## Al2Cu3Ru3 in R-3m, no. 166
GGA-PBE results
remark: another spin order may be lower
total magnetic moment per formula unit: 2.26 μB

## AlMn3B4 in Pmmm, no. 47
OFR2 results
remark: other calculations of this phase find no net moment
total magnetic moment per formula unit: 2.28 μB

## Si2B2O7 in P2_1/c, no. 14
r²SCAN results
total magnetic moment per formula unit: 0.00 μB

## Cu2SrSiS4 in I-42m, no. 121
r²SCAN+rVV10 results
magnetic moment: 0.00 μB/formula unit

## NpDy6O12 in R-3, no. 148
r²SCAN results
remark: 4f moments left out; the magnetic order is undecided
net magnetic moment: 1.00 μB/formula unit

## ZrNbGa2Al4 in P4mm
r²SCAN results
total spin moment: 0.00 μB/formula unit

## Pt2Ru in P4/nmm, no. 129
r²SCAN+rVV10 results
net magnetic moment: 0.00 μB per formula unit

## SrZrNi2As2 in P63/mmc
r²SCAN+rVV10 results
magnetic moment per formula unit: 0.00 μB

## PdNb8Si2Sb4 in I-42m, no. 121
r²SCAN results
net moment: 0.00 μB/formula unit

## Sr5Co2Fe2O11 in I4/mmm
r²SCAN+U results
net moment: 0.00 μB/formula unit

## TiCa2Se4 in Fd-3m, no. 227
r²SCAN results
magnetic moment: 0.00 μB/formula unit

## KCsH2 in P6_3/mmc, no. 194
r²SCAN+rVV10 results
magnetic moment: 0.00 μB/formula unit